Computed values

CoPdNi [Imm2], -0.8% biaxial strain in the (001) plane by PBEsol+DMFT => largest lasting moment of a d shell in the paramagnet 1.562 μB, largest instantaneous moment of a d shell 1.859 μB, mass enhancement of the quasiparticles 3.906
Ruddlesden-Popper distrontium titanate [#139], Cu atom occupying a Ti lattice site, 1 in every 5 substituted by PBEsol+DMFT => largest lasting moment of a d shell in the paramagnet 0.454 μB, largest instantaneous moment of a d shell 0.967 μB
vanadium(IV) selenide [#194], constrained to the VS₂ lattice by PBEsol+DMFT => largest lasting moment of a d shell in the paramagnet 0.477 μB, largest instantaneous moment of a d shell 1.844 μB, mass enhancement of the quasiparticles 1.478
RhNiCo₈Ir₂ [#5] by PBEsol+DMFT => largest lasting moment of a d shell in the paramagnet 0.767 μB, largest instantaneous moment of a d shell 1.634 μB, mass enhancement of the quasiparticles 1.950
Ni₃Mg [#194], (10-10) facet, film 8.9 angstroms in thickness by PBEsol+DMFT => largest lasting moment of a d shell in the paramagnet 0.395 μB, largest instantaneous moment of a d shell 0.998 μB, mass enhancement of the quasiparticles 2.201
NbZr₄C₃N₂ [#166] by PBEsol+DMFT => largest lasting moment of a d shell in the paramagnet 0.000 μB, largest instantaneous moment of a d shell 1.659 μB, mass enhancement of the quasiparticles 1.018
AlPdTe₄ [#12], biaxially strained by -0.8% in the (001) plane by PBEsol+DMFT => largest lasting moment of a d shell in the paramagnet 0.000 μB, largest instantaneous moment of a d shell 0.821 μB, mass enhancement of the quasiparticles 1.005
LaRuN2 [P3121] by PBEsol+DMFT => largest lasting moment of a d shell in the paramagnet 0.222 μB, largest instantaneous moment of a d shell 1.607 μB, mass enhancement of the quasiparticles 1.172
CuNi₃ [#59] by PBEsol+DMFT => largest lasting moment of a d shell in the paramagnet 0.319 μB, largest instantaneous moment of a d shell 1.021 μB, mass enhancement of the quasiparticles 2.283
Ba3Ru2BiO9 [P-3m1] by PBEsol+DMFT => largest lasting moment of a d shell in the paramagnet 1.678 μB, largest instantaneous moment of a d shell 2.205 μB
Cr8InGa [P4/m], +4.5% shear strain between [110] and [001] by PBEsol+DMFT => largest lasting moment of a d shell in the paramagnet 0.231 μB, largest instantaneous moment of a d shell 2.018 μB, mass enhancement of the quasiparticles 1.339
hexagonal tricobalt nitride, +1.6% biaxial strain parallel to (10-10), zero out-of-plane strain by PBEsol+DMFT => largest lasting moment of a d shell in the paramagnet 0.574 μB, largest instantaneous moment of a d shell 1.575 μB, mass enhancement of the quasiparticles 2.154
Sn3O4 [P21/c], Cu substituting for Sn (6-fold site), 1 in 12 by PBEsol+DMFT => largest lasting moment of a d shell in the paramagnet 0.813 μB, largest instantaneous moment of a d shell 0.945 μB
HfTi₃CN₃ [#107] by PBEsol+DMFT => largest lasting moment of a d shell in the paramagnet 0.103 μB, largest instantaneous moment of a d shell 1.456 μB, mass enhancement of the quasiparticles 1.148
Nb₂CrTaV₂C₆ [#5] by PBEsol+DMFT (remark: not the ground state) => largest lasting moment of a d shell in the paramagnet 0.776 μB, largest instantaneous moment of a d shell 2.062 μB, mass enhancement of the quasiparticles 1.408
niobium(II) sulfide [#187] by PBEsol+DMFT => largest lasting moment of a d shell in the paramagnet 0.101 μB, largest instantaneous moment of a d shell 1.718 μB, mass enhancement of the quasiparticles 1.123